Calculated properties

CsCl-type InRh (Pm-3m) / SevenNet-l3i5 (machine-learned potential) / unit cell volume (Z = 1) 34.13 Å³
InGa2AlP4 (Cm) / GFN1-xTB (tight binding) / unit cell volume 366.1 Å³ / number of formula units Z 2
Ba2YCu3O7 (Pmmm) / vdW-DF3-opt2 / unit cell volume 171.9 Å³ / number of formula units Z 1
BiTh₂O₂I (P4mm) / LDA / unit cell volume 129.4 Å³ / number of atoms in the cell 6
Mn₃VGe₂C₂ (P3m1) / SevenNet-l3i5 (machine-learned potential) / unit cell volume 90.35 Å³ / number of formula units Z 1
Ti₅Te₄ (I4/m) / r2SCAN / unit cell volume 417.1 Å³ / number of formula units Z 2 / volume per atom 23.17 Å³
NiCuTi₆ (P4/mmm) / r2SCAN / unit cell volume 123.3 Å³ / number of atoms in the cell 8 / volume per atom 15.41 Å³
PtPdAgSi (P4mm) / PET-OMat-S (machine-learned potential) / unit cell volume 61.37 Å³ / number of atoms in the cell 4
Ge₂ZrTiO₆ (Amm2) / PBE / unit cell volume 276.5 Å³ / number of formula units Z 2 / volume per atom 13.82 Å³
ZnK₈Te₂Se₄ (I-4) / HSE06+D3 / unit cell volume (Z = 2) 878.7 Å³ / volume per atom 29.29 Å³
Ga₂PdCaGe (I4mm) / r2SCAN / unit cell volume 191.0 Å³ / number of formula units Z 2
RhZn3As3 (P1) / r2SCAN+rVV10 / unit cell volume (70 atoms) 1280 Å³
Ca₃SiS (Imma) / r2SCAN / unit cell volume 567.0 Å³ / number of formula units Z 4
lithium orthotitanate (Cmcm) / PET-OMat-S+D3(BJ) (machine-learned potential) / unit cell volume 349.9 Å³ / number of formula units Z 4
TaGe₃ (I4/mmm) / r2SCAN / unit cell volume 136.6 Å³ / number of atoms in the cell 8
Lu₄GeAsSe₂ (P2/m) / PBEsol / unit cell volume 177.7 Å³ / number of atoms in the cell 8